compound; space group; method; mean Bader basin volume (Ag) [Å³]; mean Bader basin volume (B) [Å³]; mean Bader basin volume (O) [Å³]
Ag3BO3; R32; r²SCAN; 18.0; 1.6; 12.7